DFT results

Within DFT-PBEsol, Sc4RhCo2Ag (R-3m) is found to have a cell volume V (hexagonal axes, 24 atoms) of 387.9 Å³.
Within DFT-PBEsol, SrSiO3 (Pm-3m) is found to have a unit-cell volume (Z = 1) of 48.94 Å³.
In₃AlP₃As (R3m, rhombohedral) was studied in DFT-PBE, where its volume of the conventional unit cell (hexagonal axes) equals 614.2 Å³ and its number of formula units Z equals 3.
SrCuSF (P4/nmm, tetragonal) was studied in AM05, where its unit cell volume (Z = 2) equals 132.6 Å³.
Within SCAN, HfNiSi (F-43m) is found to have a conventional cell volume of 187.9 Å³ and a number of atoms in the cell of 12.
tungsten niobium carbide (W₂NbC₃) (P6̄m2, hexagonal) was studied in DFT-PBE, where its unit cell volume (6 atoms) equals 65.21 Å³ and its volume per atom equals 10.87 Å³.
the Ba-Ni-Zn-Al compound BaNi₂Zn₃Al₆ (P6/mmm, hexagonal) was studied in DFT-PBEsol, where its unit cell volume equals 207.6 Å³, its number of formula units Z equals 1 and its volume per atom equals 17.30 Å³.
Cu4Zr2Te5S (Cm) was studied in MACE-MPA-0 (machine-learned potential), where its conventional cell volume equals 592.7 Å³ and its number of formula units Z equals 2.
PaMg2 (I4/mmm) was studied in DFT-r2SCAN, where its cell volume equals 141.2 Å³ and its number of atoms in the cell equals 6.
HfTiTe6 (Pm) was studied in rVV10, where its volume of the unit cell equals 234.8 Å³ and its number of formula units Z equals 1.
Within r2SCAN0, aluminum orthoborate (P2₁/c, monoclinic) is found to have a unit cell volume of 302.4 Å³, a number of atoms in the cell of 40 and a volume per atom of 7.560 Å³.
Within DFT-r2SCAN, rubidium iridium telluride (RbIrTe₂) (R3̄m, rhombohedral) is found to have a volume of the unit cell (hexagonal axes, Z = 3) of 353.9 Å³ and a volume per atom of 29.49 Å³.
Within PET-OMAD-S (machine-learned potential), Al₂AsBi (I4̄2d, tetragonal) is found to have a unit cell volume of 431.2 Å³ and a number of formula units Z of 4.
Within PET-OMat-S (machine-learned potential), iron thallium selenide (Fe₂TlSe₂) (I4/mmm, tetragonal) is found to have a volume of the conventional unit cell (Z = 2) of 209.4 Å³.
Within r2SCAN+rVV10, FrSbS₃ (P2₁, monoclinic) is found to have a conventional cell volume (Z = 2) of 326.4 Å³ and a volume per atom of 32.64 Å³.
zirconium ruthenium tantalum nitride (ZrRu₂TaN₄) (P2/m, monoclinic) was studied in DFT-PBEsol, where its volume of the conventional unit cell (Z = 1) equals 81.10 Å³.